Computed values

Calculations on AcCN2F in P2_1/m, no. 11 with PBEsol yield an electron band mass of 0.90 m_e.

With AM05, we obtain for barium zirconium oxide in I4/mcm, no. 140 an electron band mass of 0.52 m_e.

Calculations on ZrHf2S2Se4 in P3m1, no. 156 with LDA yield an electron band mass of 0.53 m_e.

With r2SCAN+rVV10, we obtain for GaZn2CuTe4 in I-42m, no. 121 an electron band mass of 0.23 m_e.

With r2SCAN, we obtain for InLiNa2F6 in P2_1/c, no. 14 an electron band mass of 0.68 m_e.

With r2SCAN, we obtain for RbSm2CuS4 in Cmcm an electron band mass of 0.64 m_e.

Calculations on VP2O4Cl7 in P-1, no. 2 with r2SCAN+rVV10 yield an electron band mass of 12.00 m_e.

Calculations on V2Sc2O7 in Fd-3m, no. 227 with r2SCAN+U yield an electron band mass of 0.59 m_e.